[r²SCAN] amorphous Ge₃₃.₃₃O₆₆.₆₇, Si replacing Ge, mean across sites, Fermi level at the valence band edge, with silicon and germanium in their elemental forms as reference states (remark: the same calculation in HSE06 failed its lab check; a learned potential made the glass): defect formation energy (q = +1) = -3.59 eV, defect formation energy (q = 0) = -3.68 eV, defect formation energy (q = -2) = 4.70 eV
[r²SCAN] a-In–Ga–Zn–O (14.3 at.% In, 14.3 at.% Ga, 14.3 at.% Zn and 57.1 at.% O), antisite Ga on the Zn site, site average, EF = 0 at the valence band edge, reference phases: Ga (α), Zn (hcp) (remark: the same calculation in HSE06 failed its lab check; a learned potential made the glass): defect formation energy (q = +1) = -2.43 eV
[HSE06] amorphous La₁₈.₁₈Hf₁₈.₁₈O₆₃.₆₄, H interstitial, arithmetic mean over sites, Fermi level at E_V, with respect to molecular H₂ (remark: this method failed its lab check; a learned potential made the glass): defect formation energy (q = +1) = -3.17 eV, defect formation energy (q = -1) = 4.05 eV
[r²SCAN] amorphous TeO2, Zr on Te's site, mean over sites, Fermi level at the valence band's top, against ω-Zr and trigonal Te (remark: the same calculation in HSE06 failed its lab check; a learned potential made the glass): defect formation energy (q = +1) = -7.86 eV, defect formation energy (q = 0) = -7.59 eV, defect formation energy (q = -1) = -5.26 eV